Calculated properties

crystal  space group  case  method  orientationally averaged effective hole mass (harmonic average) [m_0]
USeO5  P21/m  sheet, 2 layers  r2SCAN+D3(BJ)  2.967